Computed values

F3N [Pa-3]; rev-vdW-DF2; unit cell volume (32 atoms) 499.8 Å³
tungsten titanium molybdenum selenide (W2TiMoSe8) [Pmm2]; DFT-LDA; unit-cell volume 236.1 Å³; number of formula units Z 1
BaSrIrO4 [I4mm]; DFT (PBEsol); cell volume V 200.7 Å³; number of atoms in the cell 14
SrGa2P2 [P63/mmc]; TM; unit cell volume 220.1 Å³; number of formula units Z 2; volume per atom 22.01 Å³
Zn5STe4 [I-4]; DFT (PBEsol); conventional cell volume 518.2 Å³; number of atoms in the cell 20; volume per atom 25.91 Å³
delafossite CuGaO2; r2SCAN+D3(BJ)-ATM; cell volume (hexagonal axes, 12 atoms) 129.7 Å³; volume per atom 10.81 Å³
barium copper oxide (BaCu3O4) [Cmmm]; DFT (r2SCAN); volume of the conventional unit cell 239.0 Å³; number of formula units Z 2
hafnium zirconium carbide (HfZrC2) [P4/nmm]; PET-OMAD-S (machine-learned potential); conventional cell volume 99.92 Å³; number of formula units Z 2
TiRhCo2 [P4/mmm]; SOGGA11; unit-cell volume (Z = 1) 51.23 Å³; volume per atom 12.81 Å³
β-SnTe; DFT (PBEsol); conventional cell volume 248.8 Å³; number of formula units Z 4
BrCuH6N2 [C2/c]; r2SCAN+rVV10; unit cell volume 434.4 Å³; number of atoms in the cell 40
Nb-Ni-Bi compound Nb6NiBi2 [P-62m]; DFT-LDA; unit cell volume (Z = 1) 164.6 Å³
BCo2HoSi [Cmcm]; DFT (PBE); volume of the unit cell (20 atoms) 267.6 Å³
Co2GeSiTa2 [Pm]; r2SCAN+rVV10; unit cell volume 84.10 Å³; number of atoms in the cell 6
Hf-Mo-Nb compound HfMoNb [P4/nmm]; DFT (PBEsol); unit cell volume (Z = 2) 107.0 Å³; volume per atom 17.84 Å³
Ba-Ag-Bi compound BaAgBi [P63/mmc]; r2SCAN+rVV10; unit cell volume (Z = 2) 196.1 Å³
RuRh3Co2 [C2/m]; DFT (PBEsol); unit cell volume 150.0 Å³; number of atoms in the cell 12; volume per atom 12.50 Å³
Gd-Os compound Gd2Os [Pnma]; r2SCAN+rVV10; volume of the unit cell (Z = 4) 286.8 Å³
GeHfO8SiSn [Imm2]; DFT (PBEsol); cell volume (Z = 2) 251.1 Å³; volume per atom 10.46 Å³
BBr2O3RbZn2 [R32]; DFT (r2SCAN); cell volume (hexagonal axes, Z = 3) 634.2 Å³
CuFO [C2/m]; rVV10; unit cell volume (Z = 4) 148.8 Å³; volume per atom 12.40 Å³
barium plutonium telluride (Ba3PuTe4) [Cmmm]; r2SCAN+rVV10; cell volume V (Z = 2) 642.2 Å³; volume per atom 40.14 Å³
GaGeNi5 [P4/mmm]; AM05; volume of the unit cell (7 atoms) 83.12 Å³
Ra2BiTaO6 [R-3]; DFT (r2SCAN); cell volume (hexagonal axes) 489.6 Å³; number of atoms in the cell 30